ZrHfO4 [P-4m2] / PET-OMat-S (machine-learned potential) / volume of the conventional unit cell (6 atoms): 68.40 Å³ / volume per atom: 11.40 Å³
TiMnSe3 [P21/m] / r2SCAN+rVV10 / unit cell volume (10 atoms): 217.7 Å³
GaV4SiN2 [P-6m2] / GGA-PBEsol / volume of the unit cell: 88.96 Å³ / number of atoms in the cell: 8 / volume per atom: 11.12 Å³
AlCr2B2 MAB phase / SevenNet-l3i5 (machine-learned potential) / unit cell volume: 95.01 Å³ / number of formula units Z: 2 / volume per atom: 9.501 Å³